Ca<sub>2</sub>La<sub>3</sub>S<sub>8</sub>Tl<sub>3</sub> (space group R-3m, #166) | r2SCAN | volume of the conventional unit cell (hexagonal axes, Z = 3): 1337 Å³ | volume per atom: 27.86 Å³
Ba<sub>8</sub>Sc (space group I4/mmm, #139) | r2SCAN | unit cell volume (Z = 2): 1072 Å³ | volume per atom: 59.55 Å³